Calculated properties

We ran r2SCAN on hexagonal SiSr2 (space group P63/mmc) and found that its Vzz(Si) is 1.72 ×10²¹ V/m² and its η of the EFG at Si is 0.00. We ran HSE06 on tetragonal AgS2Tl (space group I-4m2) and found that its calculated electronic band gap is 0.12 eV. Experiment gives AgS2Tl (phase not stated) a band gap of 1.1 eV.